DFT results

Cd0.5625Hg0.4375S–MgSe heterointerface, strained to InP (001)
functional: HSE06 + spin-orbit coupling
electron barrier from the first layer into the second: 1.739 eV
hole barrier from the first layer into the second: 0.517 eV
calculated first layer's gap: 1.268 eV
calculated second layer's gap: 3.524 eV

Zr5NbRu6 (space group Immm)
functional: r2SCAN meta-GGA
formation energy: -0.63 eV/atom

Ca6Se3O2 (space group C2/m), -0.5% (001) biaxial strain
functional: DFT (PBEsol)
lowest optical phonon at the zone centre (negative if imaginary): 76.64 cm⁻¹

CaPt2GaGe (space group P4/nmm)
functional: r2SCAN meta-GGA
interband ε2 (0.5 eV): 51
interband ε2 (0.75 eV): 56
interband ε2 (1 eV): 54
interband ε2 (1.25 eV): 35
interband ε2 (1.5 eV): 36
interband ε2 (2 eV): 16

Ba2InN (space group Cmcm)
functional: r2SCAN+rVV10
interband ε2 (0.5 eV): 22
interband ε2 (0.75 eV): 12
interband ε2 (1 eV): 8.5
interband ε2 (1.25 eV): 8.8
interband ε2 (1.5 eV): 9.2
interband ε2 (2 eV): 15

KGd2NbO6 (space group C2/m)
functional: r2SCAN shifted to the HSE06 gap
refractive index at long wavelengths: 1.97
electronic permittivity: 3.90
refractive index at 589 nm: 2.01
birefringence at long wavelengths: 0.017
birefringence at 589 nm: 0.020
Abbe number: 39

TaNiTe2 (space group Pmna)
functional: r2SCAN+rVV10
nearest neighbours (Ni–Ni): 2.48 Å
nearest neighbours (Ni–Te): 2.55 Å
nearest neighbours (Ni–Ta): 2.64 Å

La2Pd5Cu5 (space group Pmmm)
functional: r2SCAN meta-GGA
remark: metallic, and in good metals electrons carry most of the heat
bulk over shear modulus: 2.68
longitudinal sound speed: 4.52 km/s
transverse sound speed: 2.25 km/s
mean sound speed: 2.53 km/s
Debye temperature: 293 K
minimum lattice thermal conductivity: 0.76 W/(m K)

UNCl (001) surface (space group P4/nmm), Cl termination above U
functional: r2SCAN meta-GGA
tensile surface stress averaged over directions: 1.5 N/m

KAgHfTe2Se (space group P21/m), substitutional F on the Te site, 2e position (0.78, 0.25, 0.06), grown under conditions most conducive to this defect
functional: r2SCAN+rVV10 with HSE06 band edges
formation energy with Fermi level at valence band top (charge +1): 1.23 eV
formation energy with Fermi level at valence band top (charge -1): 2.19 eV

FrNaPbF6 (space group P312)
functional: HSE06 hybrid DFT
calculated least direct gap: 5.66 eV
calculated band gap with spin-orbit coupling: 5.17 eV
calculated least direct gap with spin-orbit coupling: 5.27 eV

W2RuNi (space group Pmm2), -1% [001] uniaxial strain
functional: r2SCAN meta-GGA
volume: 13.9 Å³/atom

P-3m1 PtSe2(0001) on I-42d AgInTe2(001)
functional: r2SCAN+rVV10
remark: this method failed a lab check: work of separation
work of separation: 0.18 J/m²

Mg5Au2 (space group Ibam)
functional: r2SCAN meta-GGA
states at the Fermi level: 0.35 per eV per atom

Ce2CuMnS5 (space group Cmc21)
functional: r2SCAN meta-GGA
mean Bader charge (Ce): 1.91 e
mean Bader charge (Cu): 0.55 e
mean Bader charge (Mn): 1.28 e
mean Bader charge (S): -1.13 e

Pt2TeSe3 (space group C2/m)
functional: r2SCAN and r2SCAN+rVV10
static dielectric constant: 16.6

AgGa3As2Se2 (space group P-4m2)
functional: r2SCAN meta-GGA
mean electron effective mass: 0.07 m_e

Sr2RhNbO6 (space group Fm-3m)
functional: r2SCAN meta-GGA
nearest neighbours (Nb–O): 1.97 Å
nearest neighbours (Rh–O): 2.01 Å
nearest neighbours (Sr–O): 2.81 Å

ErBi2O4Cl (space group P4/mmm), p-type conduction
functional: r2SCAN + spin-orbit coupling
highest power factor over relaxation time (300 K): 13 ×10¹⁰ W/(m K² s)
highest power factor over relaxation time (600 K): 37 ×10¹⁰ W/(m K² s)
highest power factor over relaxation time (900 K): 54 ×10¹⁰ W/(m K² s)

RuPd2Pt8 (space group C2/m)
functional: r2SCAN meta-GGA
sizes of spin moments (with spin-orbit coupling, Ru): 1.57 μB
sizes of spin moments (with spin-orbit coupling, Pd): 0.19 μB
sizes of spin moments (with spin-orbit coupling, Pt): 0.24 μB
net spin moment (with spin-orbit coupling): 3.81 μB per formula unit

Pd3Pt3Ag2 (space group P2/m)
functional: PET-OMAD-S (machine-learned potential)
bulk modulus: 195 GPa

Hf3NbCN2 (space group Imm2), -1% uniaxial strain along [001]
functional: SOGGA11
calculated band gap: 0.00 eV

TiNH (space group F-43m), lattice fixed to that of ZrNH
functional: DFT-LDA
calculated smallest direct gap: 0.395 eV

K2Li2ZrS4 (space group C2/m)
functional: r2SCAN shifted to the HSE06 gap
refractive index at 589 nm (along c): 2.31
refractive index at 589 nm (perpendicular to the bc plane): 2.44
refractive index at 589 nm (along b): 2.56

CaPtGeO6 (space group P-31c), for T = 600 K
functional: r2SCAN meta-GGA
median free path (heat carriers): 16 nm
median speed (heat carriers): 2.8 km/s
median lifetime (heat carriers): 5.5 ps

Ta4Sn (space group C2/m)
functional: r2SCAN meta-GGA
colour CIELAB (L*): 79
colour CIELAB (a*): 0.00
colour CIELAB (b*): 3
colour CIELAB (C*): 3

Rb2Pd3Se4 (space group Fddd)
functional: r2SCAN+rVV10
mean Bader charge (Rb): 0.81 e
mean Bader charge (Pd): 0.09 e
mean Bader charge (Se): -0.47 e

Ba3CeTh2N6 (space group C2/m)
functional: r2SCAN meta-GGA
nearest neighbours (Ce–N): 2.48 Å
nearest neighbours (Th–N): 2.50 Å
nearest neighbours (Ba–N): 2.90 Å

SrBi2Ta2O9 (space group Cmc21)
functional: r2SCAN meta-GGA
remark: signs depend on the cell's orientation
second-harmonic coefficient (d33): 3.44 pm/V
second-harmonic coefficient (d32): -2.20 pm/V
second-harmonic coefficient (d31): -0.10 pm/V

In5AlN3As3 (space group P3m1)
functional: r2SCAN meta-GGA
volume: 20.6 Å³/atom

AlVO4 (space group C2/m), Al vacancy, in the growth regime where the defect forms most readily
functional: r2SCAN with HSE06 band edges
remark: further charges may be stable
formation energy with Fermi level in mid gap: 4.93 eV

AlPSSe3 (space group P1)
functional: DFT (PBEsol)
mean electron effective mass: 0.58 m_e